Simulation summary

- B2 LuIr (Pm-3m): PBEsol Ir spin magnetic moment m_s 0.00 μ_B